[r²SCAN+rVV10] pyrochlore Sc₂Mn₂O₇, Y_Sc center, 1 in 8: energy of substitution = -0.39 eV
[r2SCAN] Sc₄Rh₂Ir (R3̄m): free-carrier plasma energy without interband screening = 3.63 eV, minimum Drude plasma frequency over polarization directions = 3.53 eV, lowest-energy plasmon = 11.21 eV, −Re(ε)/Im(ε) at a wavelength of 633 nm = 0.34, solar absorptance α_s (opaque) = 44 %, daylight transmission at 10 nm thickness = 34 %
[HSE06 with spin–orbit coupling] PdSi₃P₂ (P1), conduction-band electrons: Seebeck coefficient α for a doping density of 1e+18/cm³ at 900 K = -85 μV/K, Seebeck coefficient α for a doping density of 1e+19/cm³ at 900 K = -212 μV/K, Seebeck coefficient α for a doping density of 1e+20/cm³ at 900 K = -160 μV/K
[r²SCAN+U] MnV(PO₄)₂F₂ (P1̄), at 300 K: median speed of the phonons responsible for heat conduction along the easiest heat-flow direction = 2.8 km s⁻¹, median lifetime of heat-carrying phonons along the direction of highest thermal conductivity = 5.9 ps
[r²SCAN+D3(BJ)] Bi₃SbSe₂Te₄ (R3m), +1.5% uniaxial strain along [1-100], other dimensions held: frequency of the lowest Γ-point optical mode (negative values denote imaginary frequencies) = 14.01 cm⁻¹
[r2SCAN] La2InGe2 (P4/mbm): Δ_SC = 0.15 meV, relative spread of the superconducting gap = 59 %, superconducting London penetration depth = 77 nm, coherence length = 410 nm, renormalized Sommerfeld coefficient γ_0(1 + λ_ep) = 8.4 mJ/(K² mol of formula units), N_↑(E_F) + N_↓(E_F) = 0.47 per eV per atom
[r2SCAN] LaNiSn (Pnma), isolated In solute atom (remark: it replaces Sn): enthalpy of solution at saturation = 0.23 eV, solute misfit volume = -0.1 Å³ per solute atom
[r2SCAN] LaCo₄Ge₆ (I4̄2m): imaginary dielectric function ε_2 (interband only) at 0.5 eV = 32, imaginary dielectric function ε_2 (interband only) at 0.75 eV = 17, imaginary dielectric function ε_2 (interband only) at 1 eV = 9.8, imaginary dielectric function ε_2 (interband only) at 1.25 eV = 11, imaginary dielectric function ε_2 (interband only) at 1.5 eV = 16, imaginary dielectric function ε_2 (interband only) at 2 eV = 27
[HSE06] ScMoO₄ (Pbcn), (010) surface, terminated by 2 O over Mo, from the bulk band edges: surface electron affinity χ = 3.97 eV
[r²SCAN+rVV10] K₂Se₃ (dipotassium triselenide) (Cmc2₁), at 300 K: cutoff frequency for 50% of the phonon heat transport in 100 nm grains = 36 cm⁻¹, cutoff frequency for 90% of the phonon heat transport in 100 nm grains = 78 cm⁻¹
[r2SCAN] Mg₄RhCu₃ (P4/mmm): free-carrier plasma energy without interband screening = 6.54 eV, minimum Drude plasma frequency over polarization directions = 6.22 eV, lowest-energy plasmon = 14.10 eV, −Re(ε)/Im(ε) at a wavelength of 633 nm = 0.78, solar absorptance α_s (opaque) = 24 %, daylight transmission at 10 nm thickness = 29 %
[r²SCAN with spin–orbit coupling] Fe₂RhPd₃ (Cmmm): spin magnetization μ₀M = 1.20 T